Computed values

r2SCAN run on CeCuIn (space group P-62m) finished: net spin moment = 0.00 Bohr magnetons per atom
HSE06 run on B5O20Ta3TiW (space group I41md) finished: net spin moment = 0.00 Bohr magnetons per atom
r2SCAN run on LuP3O9 (space group Cc) finished: net spin moment = 0.00 Bohr magnetons per atom
r2SCAN run on La2PdPt2Sn3Yb (space group Amm2) finished: net spin moment = 0.00 Bohr magnetons per atom